AlGaP₂ [P4̄m2]
functional: DFT (PBEsol)
cell volume: 81.16 Å³
number of formula units Z: 1

cubic RuSe₂
functional: r2SCAN meta-GGA
cell volume: 212.9 Å³
number of atoms in the cell: 12

AgPO3 [Pnma]
functional: r2SCAN meta-GGA
cell volume (20 atoms): 277.2 Å³

Sr₂ZrNbO₆ [P4/mmm]
functional: AM05
cell volume: 136.3 Å³
number of formula units Z: 1
volume per atom: 13.63 Å³

cubic BaF₂ [Fm3̄m]
functional: vdW-DF-cx
cell volume (Z = 4): 235.0 Å³

ScBiO3 [Cc]
functional: PET-MAD-S 1.6 (machine-learned potential)
remark: doubtful
cell volume (Z = 8): 549.4 Å³
volume per atom: 13.74 Å³

SiO₂ [C2/m]
functional: r2SCAN meta-GGA
cell volume: 786.1 Å³
number of atoms in the cell: 66

CrCl₂ [Pnn2]
functional: DFT-LDA
cell volume: 114.8 Å³
number of atoms in the cell: 6

K₃Sm₂YSe₆ [C2/m]
functional: r²SCAN+rVV10
cell volume (Z = 2): 702.5 Å³
volume per atom: 29.27 Å³

Ta2NbMo3 [P4/mmm]
functional: PET-OMat-S (machine-learned potential)
cell volume (6 atoms): 101.2 Å³

Cu₃GeN [Pm3̄m]
functional: DFT-LDA
cell volume: 59.25 Å³
number of atoms in the cell: 5

Cu₄MoO₅ [I4̄]
functional: r²SCAN+rVV10
cell volume (20 atoms): 259.8 Å³

Ni₃Al₄ [C2/m]
functional: DFT (PBE)
cell volume: 202.2 Å³
number of atoms in the cell: 14
volume per atom: 14.44 Å³

hexagonal TiB₂
functional: optB86b-vdW
cell volume (Z = 1): 25.52 Å³

L12 Ni₃Sn [Pm3̄m]
functional: vdW-DF2
cell volume: 56.74 Å³
number of atoms in the cell: 4

PdIn [Pm-3m]
functional: PET-OMAD-S (machine-learned potential)
cell volume (Z = 1): 34.26 Å³

AuGaSTe [Cc]
functional: r2SCAN meta-GGA
cell volume: 420.3 Å³
number of atoms in the cell: 16
volume per atom: 26.27 Å³

Ba₂La₄CuPtO₁₀ [Cmmm]
functional: r²SCAN+U+rVV10
cell volume (36 atoms): 551.9 Å³

Y8CoAgAu [Cm]
functional: WC
cell volume (22 atoms): 559.3 Å³
volume per atom: 25.42 Å³

BaY₂Rh₉ [R3̄m]
functional: r2SCAN meta-GGA
cell volume (hexagonal axes, 36 atoms): 636.1 Å³

CuGaGeS₄ [I4̄]
functional: r2SCAN meta-GGA
cell volume: 286.6 Å³
number of atoms in the cell: 14

Ga₄SnO₈ [C2/m]
functional: DFT (PBEsol)
cell volume: 302.2 Å³
number of formula units Z: 2
volume per atom: 11.62 Å³

Sr₂TlN [P6₃/mmc]
functional: r²SCAN+rVV10
cell volume: 214.4 Å³
number of formula units Z: 2

BeTi₂O₂(AsO₄)₂ [Fdd2]
functional: r2SCAN meta-GGA
cell volume (Z = 8): 1451 Å³